Q: What does HSE06 give for orthorhombic rubidium metasilicate in Cmcm?
A: The unit-cell volume (24 atoms) is 446.6 Å³.

Q: What does HSE12s+SOC give for rhombohedral Al₂AgNi in R3m?
A: The unit-cell volume (hexagonal axes, 12 atoms) is 178.1 Å³.

Q: What does OFR2 give for TiV4Nb in F-43m?
A: The unit-cell volume is 352.2 Å³, the number of formula units Z is 4 and the volume per atom is 14.68 Å³.

Task: estimate the r2SCAN result for Ca3NbO5 in P1.
Answer: unit-cell volume 468.7 Å³ and number of atoms in the cell 36

Q: What does r2SCAN give for tetragonal Tl₅Mg₄Sm in P4/m?
A: The unit-cell volume is 247.0 Å³ and the number of formula units Z is 1.

Q: What does r2SCAN give for rock-salt ScP in Fm-3m?
A: The unit-cell volume is 150.4 Å³ and the number of atoms in the cell is 8.

Q: What does PBE give for trigonal Ti₄LiNaO₆ in P3̄m1?
A: The unit-cell volume is 120.3 Å³ and the number of formula units Z is 1.

Task: estimate the r2SCAN+rVV10 result for CsLiBe2I3BrCl2 in P1.
Answer: unit-cell volume 307.0 Å³, number of atoms in the cell 10 and volume per atom 30.70 Å³

Task: estimate the r2SCAN+rVV10 result for Ruddlesden–Popper Ti₃La₂Li₂O₁₀.
Answer: unit-cell volume 386.6 Å³ and number of formula units Z 2

Task: estimate the PBEsol result for trigonal GeSn₂C₃ in P3m1.
Answer: unit-cell volume (12 atoms) 175.1 Å³ and volume per atom 14.59 Å³

Task: estimate the HSE06 result for cubic AlRu₃ in Fm3̄m.
Answer: unit-cell volume 220.7 Å³, number of formula units Z 4 and volume per atom 13.80 Å³

Q: What does r2SCAN give for orthorhombic Ga₃Ca₂Ge in Pmm2?
A: The unit-cell volume is 135.6 Å³ and the number of formula units Z is 1.